DFT results

When Co2MoTa3 (Fmm2) is calculated with PBEsol+DMFT (remark: doubtful: differences from other cells or methods may come from unequal k-meshes, smearings or other settings), the quasiparticle mass enhancement factor m*/mb is 1.112.